Compound; Symmetry; Method; Result
hcp Li; P63/mmc; PW91; cell volume (2 atoms) 40.76 Å³
Ni3Si; Pm-3m; r²SCAN+rVV10; unit-cell volume (4 atoms) 41.26 Å³
Ta2Nb2CN3; C2/m; GGA-PBE; "cell volume V 172.1 Å³; number of atoms in the cell 16"
Hf3Ti2C2N3; Imm2; r²SCAN; volume of the conventional unit cell (Z = 2) 223.1 Å³
Ru2Ni; P-62m; LDA; "volume of the conventional unit cell 73.12 Å³; number of atoms in the cell 6"
K6PdPt(HSO3)2(SO3)2Cl4; P1; r²SCAN; "volume of the conventional unit cell 553.2 Å³; number of formula units Z 1; volume per atom 18.44 Å³"
TaVMoSi6; P2; PET-MAD-S 1.6 (machine-learned potential); "conventional cell volume (9 atoms) 119.8 Å³; volume per atom 13.32 Å³"
Al2CO; R3m; SevenNet-l3i5+D3(BJ) (machine-learned potential); "unit-cell volume (hexagonal axes) 137.9 Å³; number of formula units Z 3; volume per atom 11.50 Å³"
Hf2Se3S3; Pm; PET-MAD-S 1.6+D3(BJ) (machine-learned potential); unit-cell volume (8 atoms) 175.3 Å³
Nb2Ga3Pd3; C222; r²SCAN; "volume of the unit cell 249.7 Å³; number of atoms in the cell 16"
NpPSe; P4/nmm; LDA; conventional cell volume (Z = 2) 114.9 Å³
Ge4SeTe3; Cm; LDA; "conventional cell volume 396.0 Å³; number of formula units Z 2; volume per atom 24.75 Å³"
ZnIn2GeN4; Pc; r²SCAN; unit cell volume (Z = 2) 213.1 Å³
MgLuCu2; Fm-3m; GGA-PBEsol; "unit cell volume 269.5 Å³; number of atoms in the cell 16"
NbMo4Pt2Ru; P-4m2; r²SCAN+SOC; "cell volume (Z = 1) 124.7 Å³; volume per atom 15.59 Å³"
Mg2ZrSn; P4/mmm; r²SCAN+rVV10; "cell volume 84.20 Å³; number of formula units Z 1"